Calculated properties

Rb2ZnBr4 in Pnma by r2SCAN+rVV10 → conduction-band density-of-states effective mass 0.37 m0, CB effective density of states at 300 K 5.6e+18 cm^-3, spacing of the two lowest CBs 0.69 eV, hole effective mass 1.2 m0, mh* (DOS) 2.6 m0, effective density of states in the valence band at 300 K 1e+20 cm^-3
Mn2VSbO6 in #14 by r2SCAN+U → conduction-band density-of-states effective mass 9.3 m0, CB effective density of states at 300 K 7.1e+20 cm^-3, gap to the next-higher conduction band in the same spin channel 0.00 eV, hole effective mass 14 m0, mh* (DOS) 15 m0, effective density of states in the valence band at 300 K 1.4e+21 cm^-3
Fe2SnBr6Cl2 in P-3 by r2SCAN+U+rVV10 → conduction-band density-of-states effective mass 10 m0, CB effective density of states at 300 K 8.3e+20 cm^-3, gap to the next-higher conduction band in the same spin channel 0.06 eV, hole effective mass 4.3 m0, mh* (DOS) 7.5 m0, effective density of states in the valence band at 300 K 5.2e+20 cm^-3
KNa(O2)3 in #2 by r2SCAN → conduction-band density-of-states effective mass 9.0 m0, CB effective density of states at 300 K 6.8e+20 cm^-3, gap to the next-higher conduction band in the same spin channel 0.26 eV, hole effective mass 3.6 m0, mh* (DOS) 9.2 m0, effective density of states in the valence band at 300 K 7e+20 cm^-3
Ra2CrNbO6 in Fm-3m by r2SCAN+U → conduction-band density-of-states effective mass 2.0 m0, CB effective density of states at 300 K 6.9e+19 cm^-3, gap to the next-higher conduction band in the same spin channel 0.03 eV, hole effective mass 3.7 m0, mh* (DOS) 4.5 m0, effective density of states in the valence band at 300 K 2.4e+20 cm^-3
Cs3NdAc2Se6 in #12 by r2SCAN+rVV10 → conduction-band density-of-states effective mass 1.2 m0, CB effective density of states at 300 K 3.2e+19 cm^-3, spacing of the two lowest CBs 0.35 eV, hole effective mass 1.2 m0, mh* (DOS) 2.3 m0, effective density of states in the valence band at 300 K 8.7e+19 cm^-3
RbTlAgCl3 in #11 by r2SCAN+rVV10 → conduction-band density-of-states effective mass 1.7 m0, CB effective density of states at 300 K 5.8e+19 cm^-3, spacing of the two lowest CBs 1.11 eV, hole effective mass 4.1 m0, mh* (DOS) 7.0 m0, effective density of states in the valence band at 300 K 4.7e+20 cm^-3
Fe3OF5 in #4 by r2SCAN+U → conduction-band density-of-states effective mass 42 m0, CB effective density of states at 300 K 6.8e+21 cm^-3, gap to the next-higher conduction band in the same spin channel 0.00 eV, mh* (DOS) 30 m0, effective density of states in the valence band at 300 K 4.1e+21 cm^-3, energy offset ΔE to the next same-spin valence band 0.00 eV